{"compound": "IrTbGe2", "space_group": "#71", "method": "r2SCAN meta-GGA", "plasma frequency [eV]": 3.23, "r.m.s. Fermi speed [×10⁵ m/s]": 5.22, "ρ_0 × λ [×10⁻¹⁶ Ω m²]": 26.1, "min. plasma freq. [eV]": 2.28, "largest principal plasma frequency [eV]": 4.54, "resistivity–mean free path product along the best axis [×10⁻¹⁶ Ω m²]": 13.4}
{"compound": "TiMgTeO6", "space_group": "#163", "method": "r2SCAN meta-GGA", "isochoric specific heat capacity (298 K) [J/g·K]": 0.545}
{"compound": "W2InN5", "space_group": "#58", "method": "r2SCAN meta-GGA", "cell volume per atom [Å³ per atom]": 15}
{"compound": "Ta2GaC MAX phase", "space_group": "P63/mmc", "system": "at 300 K", "method": "r2SCAN meta-GGA", "100 × F_cubic/F_harmonic at classical thermal displacements": 13, "100 × τ_4ph⁻¹/τ_total⁻¹ for heat-carrying modes": 8, "wave-like tunneling share of κ_L in percent": 1}
{"compound": "CaSiSbP", "space_group": "#24", "method": "DD-r²SCANH with spin-orbit coupling", "smallest vertical gap relative to the band gap E_g, both from DD-r2SCANH [eV]": 0.04}
{"compound": "YCu4Au3O12", "space_group": "Im-3", "method": "r2SCAN meta-GGA", "electron band mass [mₑ]": 1.80}
{"compound": "AuPtSe4", "space_group": "#12", "method": "r²SCAN+rVV10", "reflectance (λ = 450 nm) [%]": 61, "reflectance (λ = 550 nm) [%]": 66, "reflectance (λ = 633 nm) [%]": 65, "reflectance (λ = 650 nm) [%]": 65}
{"compound": "PdIr3Ca2Si4", "space_group": "#115", "method": "r2SCAN meta-GGA", "Ir–Si nearest-neighbor distance [angstrom]": 2.39, "Pd–Si nearest-neighbor distance [angstrom]": 2.44, "Ca–Ir nearest-neighbor distance [angstrom]": 3.13}